## germanium(IV) sulfide in Ibam
DFT-r2SCAN results
E_f: -0.37 eV/atom
lab value: GeS2 (phase not stated): formation enthalpy -125.4 kJ/mol (298 K)